r2SCAN gives Ga₃NbPt₁₂ (space group P4/mmm) a magnetic moment per atom of 0.00 μ_B/atom.
PET-MAD-S 1.6 (machine-learned potential) gives MgPb₂SSe₂ (space group Cmc2₁) a minimum optical phonon frequency ω_min at the Γ point (imaginary modes negative) of 34.49 cm^-1.
HSE03 gives Ag₂BaSeTe (space group P3m1) a calculated band gap of 1.17 eV.
r2SCAN gives Li3Sc2PuS6 (space group C2/m) a hole eff. mass (4° from a) of 31 m_e.
HSE06 with spin–orbit coupling gives conduction-band electrons in O₂₄P₆SrTi₄ (space group R3̄) (remark: The electrons are so heavy that they may hop rather than move in bands, which the calculation assumes) a S (900 K, doping 1e+18 cm⁻³) of -884 μV/K, a S (900 K, doping 1e+19 cm⁻³) of -686 μV/K, a S (900 K, doping 1e+20 cm⁻³) of -488 μV/K and a S (900 K, doping 1e+21 cm⁻³) of -289 μV/K.
r2SCAN predicts that H₆K₂N₃Na (space group P4₂/m) (remark: without LO-TO splitting) has a maximum zone-center phonon frequency (no LO-TO splitting) of 3456 cm^-1.
r2SCAN predicts that Ni₂SnTb₂ (space group P4/mbm) has an interband imaginary permittivity ε″ at 3 eV of 13 and an interband imaginary permittivity ε″ at 5 eV of 6.8.
r2SCAN predicts that EuGa₂ (space group P6/mmm) has a gallium 4p occupation number per atom of 2.2 and a centre of gravity of the occupied Ga 4p states with respect to the Fermi energy of -2.26 eV.
r2SCAN gives CaMgOS (space group Pca2₁) a volume of 18.0 A^3/atom.
r2SCAN predicts that CaNiRuSi₂ (space group I4̄m2) has a compression modulus of 124 GPa.
r2SCAN+rVV10 predicts that CaCl₄LiNa (space group Imma) has a chlorine 3p occupation number per atom of 5.8 and an occupied Cl 3p band center relative to the valence band maximum of -1.14 eV.
r2SCAN+U predicts that CoMg₃₀O₃₂V (space group P4/mmm) has an energy above the ground-state hull of 18 meV/atom and a mass density of 3.75 g/cc.